DFT results

monoclinic CoPtS$_{4}$ [C2/m, no. 12] by r²SCAN+rVV10 => exfoliation energy normalised by in-plane area 45.8 meV/Å^2, per-atom exfoliation energy 157 meV per atom, exfoliation energy relative to a lower-energy bulk stacking 46.7 meV/Å^2, N(E$_{F}$) of the monolayer 0.78 per eV per atom
tetragonal Cu$_{2}$FeInS$_{4}$ [I$\bar{4}$2m, no. 121], at 300 K by DFT (r2SCAN) => a-axis lattice thermal conductivity 10 W/(m K), κ$_{L}$ along b 10 W/(m K), lattice thermal conductivity along the c axis 10 W/(m K)